First-principles data

Ge1 Pd2 Sc1 (Cmcm, orthorhombic)
functional: DFT-r2SCAN
average Sc Bader charge: 1.65 e
average Pd Bader charge: -0.80 e
average Ge Bader charge: -0.06 e

Co3 Ni2 (P4/mmm, tetragonal), under biaxial strain of +2.25% in the (110) plane
functional: MEAM (force field)
E_strained − E_unstrained: 9.311 meV/atom
mean in-plane stress σ_∥ (positive = tensile): 5.852 GPa

Ba3Ag2Ga4 (C2/m)
functional: DFT-r2SCAN
ρλ along the worst axis: 118 ×10⁻¹⁶ Ω m²

Cu4 Ga1 La2 Si3 (P-4m2, tetragonal)
functional: DFT-r2SCAN
magnitude of C_Q(Ga): 36.3 MHz
highest pure quadrupole resonance frequency of gallium: 18.1 MHz

Ca1 F2 (Fm-3m, cubic), fluorine self-interstitial next to a lanthanum atom occupying a calcium lattice site (F(i)–La(Ca))
functional: DFT-HSE06
remark: the host may rearrange around La_Ca–F_i(-2); the host may rearrange around La_Ca(-2); some electrons of La_Ca(-2) may be the host's own; a lower state of La_Ca(-2) may be missing
E_b (Fermi energy at the conduction band edge, positive means attraction): -0.26 eV

ilmenite-type ZnTiO3 (R-3), +1% uniaxial strain along [0001]
functional: DFT-r2SCAN
remark: doubtful
electron effective mass m*: 3.08 m₀

CaAl2O4 (P21/m), interstitial Al, in the growth that favours it most
functional: r2SCAN with HSE06 band edges
formation energy with the Fermi level at midgap: 3.47 eV

Au1 Ni4 Zn3 (Pmma, orthorhombic)
functional: DFT-r2SCAN
ε″ (interband, 0.5 eV): 83
ε″ (interband, 0.75 eV): 45
ε″ (interband, 1 eV): 35
ε″ (interband, 1.25 eV): 30
ε″ (interband, 1.5 eV): 24
ε″ (interband, 2 eV): 16

chalcopyrite CuGaTe2 (I-42d, tetragonal)
functional: r2SCAN, of the electrons alone, at long wavelengths
optical anisotropy Δn: 0.003
refractive index: 3.418
measured: refractive index 2.83 (at 2480 nm)

Cu1 Rh1 S2 (R-3m, rhombohedral), holes in the valence band
functional: r2SCAN + SOC
remark: The undoped crystal's own electrons and holes change the coefficient by 10 μV/K or more up to 10¹⁸ per cm³ at 600 K and up to 10¹⁹ at 900 K, and the second set's often at heavier doping and lower temperature too. Those values, of which some even have their sign reversed, hang on the gap, and on giving electrons and holes the same relaxation time. r2SCAN usually makes a gap too narrow. HSE06 gives these bands a gap of 1.65 eV
S (300 K, doping 1e+18 cm⁻³): 708 uV/K
S (300 K, doping 1e+19 cm⁻³): 510 uV/K
S (300 K, doping 1e+20 cm⁻³): 312 uV/K
S (300 K, doping 1e+21 cm⁻³): 117 uV/K

FrZnCmSe3 (Cmcm, orthorhombic)
functional: DFT-HSE06
calculated band gap E_g: 3.0 eV

N2 Sc7 Sn3 (Cmmm, orthorhombic)
functional: DFT-r2SCAN
scandium 3d density of states at the Fermi energy per eV per scandium atom: 0.86
tin 5s density of states at the Fermi energy per eV per tin atom: 0.020
tin 5p density of states at the Fermi energy per eV per tin atom: 0.12
nitrogen 2p density of states at the Fermi energy per eV per nitrogen atom: 0.046

β-HfB2O5
functional: r2SCAN0
optical permittivity ε_opt: 3.49
lowest optical phonon frequency at Γ: 117 cm^-1
highest zone-centre vibrational frequency including the LO shift: 1360 cm^-1

Mg4CdS5 (I-4m2), N on S's site, site 4f at 0 0.5 0.65
functional: r2SCAN with HSE06 band edges
remark: further charges may be stable
number of unpaired spins in charge state +3: 0.00
number of unpaired spins in charge state +2: 1
number of unpaired spins in charge state 0: 1
number of unpaired spins in charge state -1: 0.00

α-CaF2(110) covered by cubic CdF2(110), coincidence cell 2
functional: r2SCAN+rVV10
interfacial work of separation: 1.70 J/m²
shortest distance across the interface: 2.33 Å
interface dipole: 0.501 eV

Sr2Cr3As2O2 (I-4m2), -2% biaxial strain in the (001) plane
functional: DFT-HSE06
magnetization M: 0.4 μB per atom

Ca2 Si5 Sr2 Zn3 (P-6m2, hexagonal)
functional: DFT-r2SCAN
shortest Si–Si bond length: 2.42 Å
first-neighbor distance r(Zn–Si): 2.42 Å
first-neighbor distance r(Ca–Si): 3.18 Å
first-neighbor distance r(Sr–Zn): 3.32 Å

Al2 Na5 (R-3m, rhombohedral)
functional: DFT-HSE06
formation energy from the elements: 0.1 eV/atom

Ba1 O8 Si3 Zn1 (P-1, triclinic), electrons as charge carriers
functional: HSE06 + SOC
maximum power factor divided by relaxation time at 300 K: 2.9 ×10¹⁰ W/(m K² s)
maximum power factor divided by relaxation time at 600 K: 8.0 ×10¹⁰ W/(m K² s)
maximum power factor divided by relaxation time at 900 K: 14 ×10¹⁰ W/(m K² s)

In3 Ru1 (P42/mnm, tetragonal)
functional: vdW-DF-cx
cell volume per atom: 22 Å³ per atom

Ti6ZnIn (P4/mmm)
functional: DFT-r2SCAN
magnitude of C_Q(In): 7.90 MHz
highest pure quadrupole resonance frequency of indium: 1.32 MHz

Nb1 Pt9 Zr2 (P4/mmm, tetragonal)
functional: DFT-r2SCAN
V_zz(Zr): -0.11 ×10²¹ V/m²
quadrupole asymmetry parameter for zirconium: 0.00
magnitude of C_Q(Zr): 0.477 MHz
highest pure quadrupole resonance frequency of zirconium: 0.143 MHz
V_zz(Nb): 2.39 ×10²¹ V/m²
quadrupole asymmetry parameter for niobium: 0.00

MgGa2O4 (P4122), Li on Mg's site
functional: r2SCAN with HSE06 band edges
zero-phonon line (ZPL) for electron capture at q = 0: 3.23 eV
Franck–Condon relaxation energy on electron trapping by the 0 charge state: 1.23 eV
avg. phonon energy (e⁻ capture at q = 0): 58 meV
lower bound on the Huang–Rhys factor S for electron capture in charge state 0: 21.1
classical energy barrier to non-radiative electron capture by the defect in charge state 0: 0.81 eV
emission maximum assuming radiative electron capture by a center of charge 0: 2.00 eV

Cu(001) in contact with SrO-terminated SrTiO3(001)
functional: r2SCAN+rVV10
equilibrium interface separation d_eq: 2.37 Å

Ge1 Pt1 Sr1 (I41md, tetragonal)
functional: DFT-r2SCAN
formation energy from the elements: -0.9 eV/atom

Au2 Ba1 Si1 Te4 (I-42m, tetragonal)
functional: r2SCAN+rVV10
C_abs/V of a small sphere in water (400–700 nm): 11 μm²/μm³
C_abs/V of a small sphere in water (700–1350 nm): 2.3 μm²/μm³

olivine-type Mg2GeSe4, germanium vacancy (V(Ge))
functional: r2SCAN with HSE06 band edges
remark: further charges may be stable
number of unpaired spins in charge state +2: 0.00
number of unpaired spins in charge state +1: 1
number of unpaired spins in charge state 0: 0.00
number of unpaired spins in charge state -3: 1
number of unpaired spins in charge state -4: 0.00

Sc2 Se2 Sn1 Te2 (Imm2, orthorhombic)
functional: DFT-PBEsol
remark: doubtful
hole effective mass (harmonic mean over directions): 0.509 m₀

O2 Si1 (C2/m, monoclinic)
functional: diffusion Monte Carlo on cohesion (with LDA's fixed nodes, against r2SCAN)
ΔE_coh (DMC − DFT): 0.01 eV/atom

double perovskite Ba2CoWO6
functional: r2SCAN+U
first-neighbor distance r(W–O): 1.93 Å
first-neighbor distance r(Co–O): 2.13 Å
first-neighbor distance r(Ba–O): 2.87 Å

Ag2 Ba1 In5 (Immm, orthorhombic), (011) surface plane, half a plane of Ba termination above In
functional: DFT-r2SCAN
outward shift δz of outer Ba atoms with respect to mid-slab: -0.31 Å

K2 O5 S2 (P21/m, monoclinic), under biaxial strain of -1.5% in the (001) plane
functional: DFT-r2SCAN
remark: without LO-TO splitting
highest optical phonon frequency at Γ: 1184 cm^-1